Simulation summary

With r2SCAN+rVV10, we obtain for Si22.1Al6.9Ti5.5O65.5 glass (remark: a learned potential made the glass) a mean Born effective charge of aluminum of 2.78 e, a mean Born effective charge of oxygen of -1.76 e, a mean Born effective charge of silicon of 3.38 e and a mean Born effective charge of titanium of 3.82 e. Calculations on amorphous In80Al13Zn7 oxide with r2SCAN+rVV10 (remark: a learned potential made the glass) yield a mean Born effective charge of aluminum of 2.82 e, a mean Born effective charge of indium of 3.25 e, a mean Born effective charge of oxygen of -2.13 e and a mean Born effective charge of zinc of 2.18 e. With r2SCAN+rVV10, we obtain for Hf19.2Si8.9La6.2O65.6 glass (remark: a learned potential made the glass) a mean Born effective charge of hafnium of 4.80 e, a mean Born effective charge of lanthanum of 4.20 e, a mean Born effective charge of oxygen of -2.26 e and a mean Born effective charge of silicon of 3.40 e. With r2SCAN+rVV10, we obtain for Ti26.4La8.3O65.3 glass (remark: a learned potential made the glass) a mean Born effective charge of lanthanum of 4.50 e, a mean Born effective charge of oxygen of -2.56 e and a mean Born effective charge of titanium of 4.92 e. With r2SCAN+rVV10, we obtain for amorphous In51Sn29Zn12Ge8 oxide (remark: a learned potential made the glass) a mean Born effective charge of germanium of 3.50 e, a mean Born effective charge of indium of 3.30 e, a mean Born effective charge of oxygen of -2.09 e, a mean Born effective charge of tin of 4.02 e and a mean Born effective charge of zinc of 2.20 e.